Task: estimate the r²SCAN result for a Fe6AlGe(0001) slab [R-3m, rhombohedral] (slab: large).
Answer: adsorption energy of C by r2SCAN 1.89 eV, adsorption energy of O by r2SCAN -0.73 eV and adsorption energy of C less that of O by r2SCAN 2.621 eV

Q: What does r²SCAN give for a Cu2Sb-type MnAlGe(001) slab [P4/nmm, tetragonal] (slab: large)?
A: The adsorption energy of C by r2SCAN is 3.08 eV, the adsorption energy of O by r2SCAN is -0.01 eV and the adsorption energy of C less that of O by r2SCAN is 3.09 eV.